According to r2SCAN+U, KMn(SO4)2 (space group C2/m) has an occupation n_3p per K atom of 6.0, a VBM-referenced center of mass of the occupied K 3p partial DOS of -11.11 eV, an occupation n_3d per Mn atom of 4.9, a VBM-referenced center of mass of the occupied Mn 3d partial DOS of -3.48 eV, an occupation n_3p per S atom of 1.2 and a VBM-referenced center of mass of the occupied S 3p partial DOS of -6.52 eV. According to r2SCAN with spin–orbit coupling, holes in MgHgS2 (space group P-4m2) has a maximum PF/τ at 300 K with a Seebeck coefficient of at least 100 μV/K in magnitude of 12 ×10¹⁰ W/(m K² s). According to OFR2, monoclinic MgCdZnTe$_2$Se (space group C2, No. 5) has a conduction-band effective mass of 0.13 m0. According to PBEsol, rhombohedral Y$_2$InP (space group R$\bar{3}$m, No. 166) has a B$_0$ of 64 GPa. According to r2SCAN, CaLaPdGa (space group F-43m) has a Ca-3d N(E$_F$) per eV per Ca atom of 0.25, a La-5d N(E$_F$) per eV per La atom of 0.85, a La-4f N(E$_F$) per eV per La atom of 0.097, a Pd-4d N(E$_F$) per eV per Pd atom of 0.34, a Ga-4s N(E$_F$) per eV per Ga atom of 0.024 and a Ga-4p N(E$_F$) per eV per Ga atom of 1.13. At the r2SCAN with HSE06 band edges level, interstitial Mg in Mg3ZnO4 (space group Cm) (in the growth that favours it most) (remark: further charges may be stable) shows an E$_{form}$ (E$_F$ at midgap) of 2.32 eV. At the r2SCAN level, monoclinic Nb$_4$Ni$_2$In$_5$ (space group P2/m, No. 10) shows a product of resistivity and electron mean free path along the least favourable axis of 30.5 ×10⁻¹⁶ Ω m². According to r2SCAN, Ba3YIr2O9 (space group P-3m1) has a net spin moment of 0.20 μB per atom. At the HSE06 level, rhombohedral RbNa2CeF6 (rubidium sodium cerium fluoride) (space group R3, #146) shows a magnitude of the largest Ce magnetic moment within atomic spheres of 0.94 μB. At the HSE06 level, ZrTi2Pd3Zn6 (space group Imm2) shows an average volume per atom of 15.2 A^3/atom. At the HSE06 level, interstitial C in ZrO2 (space group P42/nmc) (remark: further charges may be stable) shows a (+2/+4) charge transition level above the VBM of 3.69 eV, a (+2/+4) charge transition level below the CBM of 2.02 eV, a (0/+2) charge transition level above the VBM of 3.96 eV and a (0/+2) charge transition level below the CBM of 1.75 eV. At the r2SCAN level, monoclinic Pb$_2$O(SO$_4$) (space group C2/m, No. 12) shows a mean Bader basin volume V$_{Bader}$ of Pb of 22.7 Å³, a mean Bader basin volume V$_{Bader}$ of S of 3.6 Å³ and a mean Bader basin volume V$_{Bader}$ of O of 15.3 Å³. According to r2SCAN+U, orthorhombic Li$_3$BiNi$_2$O$_6$ (space group Fddd, No. 70) (elements: metals) has a formation energy E$_f$ of the most favorable swap defect between two different elements of 0.28 eV. According to r2SCAN+rVV10, LiTaWO6 (space group P-421m) has an average volume per atom of 11.2 A^3/atom. According to r2SCAN, hexagonal Y$_3$CoIn$_3$Si$_2$ (space group P$\bar{6}$2m, No. 189) has a mean Bader effective charge Q$_B$ of Y of 1.58 e, a mean Bader effective charge Q$_B$ of Co of -0.85 e, a mean Bader effective charge Q$_B$ of In of -0.25 e and a mean Bader effective charge Q$_B$ of Si of -1.57 e. According to r2SCAN, Ni8Ge2As (space group C2/m) has a ΔH$_f$ of -0.17 eV atom⁻¹.